Simulation summary

[r²SCAN+rVV10] amorphous Sb31Se69: formation energy = -0.116 eV/atom
[r²SCAN+D3] amorphous As5Ge5Si5Te85 (remark: a learned potential made the glass): formation energy = 0.090 eV/atom
[r2SCAN meta-GGA] amorphous Si0.47Y0.41Al0.12OxNy (N/(N+O) = 0.37) (remark: a learned potential made the glass): formation energy = -2.565 eV/atom